Q: What does r2SCAN give for Ba2CuPd6Si (space group C2/m, No. 12)?
A: The volume per atom is 20.9 A^3/atom.